DFT results

r²SCAN+rVV10 run on K₂TlUSe₄ (#10) finished: conduction-band effective mass = 9.60 m_0
r²SCAN+rVV10 run on CsKPb₂Cl₆ (#146) finished: conduction-band effective mass = 1.10 m_0
r²SCAN+rVV10 run on C2H8Li2N10O3 (P-1) finished: conduction-band effective mass = 6.40 m_0
LDA run on BeIn₂SiN₄ (#121) finished: conduction-band effective mass = 0.22 m_0
r²SCAN+U run on SrNiOsO₆ (#149) finished: conduction-band effective mass = 0.80 m_0
rev-vdW-DF2 run on BiSbSeTe2 (R3m), sheet, 3 layers finished: conduction-band effective mass = 0.09 m_0
r²SCAN+rVV10 run on Rb₄OBrCl (#63) finished: conduction-band effective mass = 0.44 m_0
HISS run on RbBrCl₂ (#166) finished: conduction-band effective mass = 0.91 m_0
GGA-PBEsol run on MgHgSn₂P₄ (#82) finished: conduction-band effective mass = 0.05 m_0
r²SCAN run on Na₂MnNpSe₄ (#10) finished: conduction-band effective mass = 6.20 m_0
mBEEF run on InAl2As2Sb (Cm), on the lattice of InAl2P2Sb (remark: doubtful) finished: conduction-band effective mass = 0.35 m_0
r²SCAN run on K₃AgGe₄ (#59) finished: conduction-band effective mass = 0.57 m_0
r²SCAN+rVV10 run on MoAt3 (P63/mcm) finished: conduction-band effective mass = 1.00 m_0
r²SCAN+rVV10 run on Ca2LaPaBi4 (P2/m) finished: conduction-band effective mass = 3.40 m_0
r²SCAN run on Ag₂Ta₄O₁₁ (#167) finished: conduction-band effective mass = 0.54 m_0
r²SCAN+rVV10 run on Sr4CaS5 (I4/mmm) finished: conduction-band effective mass = 0.42 m_0